Simulation summary

PPd5Sb [P4/mmm] by r2SCAN meta-GGA -> conventional cell volume (Z = 1) 110.5 Å³
Ni4UZn [F-43m] by SevenNet-l3i5 (machine-learned potential) -> conventional cell volume 323.2 Å³, number of formula units Z 4